Simulation summary

At the Boltzmann equation in r²SCAN level, NaSrScBr6 (space group No. 163) (temperature: 300) shows a directionally averaged lattice contribution to the thermal conductivity at 300 K (DFT, r2SCAN) of 0.66 W/mK, a κ_lat along the lowest-conductivity axis (T = 300 K, BTE, r²SCAN) of 0.65 W/mK, a ratio of κ_L in the most conductive direction to that in the least conductive at 300 K (Boltzmann transport, r²SCAN) of 1.04, a r2SCAN BTE mode-averaged phonon linewidth normalized by frequency at 300 K of 5.91 % and a ratio of coherence conductivity κ_c to total lattice thermal conductivity κ_L at 300 K (BTE with the r2SCAN functional) of 36.89 %.